Computed values

At the DFT (r2SCAN) level, Cu3Au-type Ir3V shows a C_V,m at 50 K of 26.0 J/(mol K), a C_V,m at 100 K of 64.8 J/(mol K), a C_V,m at 200 K of 88.8 J/(mol K), a C_V,m at 298 K of 94.4 J/(mol K), a C_V,m at 600 K of 98.4 J/(mol K) and a C_V,m at 1000 K of 99.2 J/(mol K). According to DFT (r2SCAN), Zn2Rh4ZrSi [P4/mmm, tetragonal] has a hull distance of 0.0 meV atom⁻¹, a cohesive energy E_c of 5.19 eV atom⁻¹, a total density of states (TDOS) at E_F of 0.19 per eV per atom, a band-structure Sommerfeld coefficient γ_band of 3.68 mJ/(mol K²) and a density of 9.79 g/cc.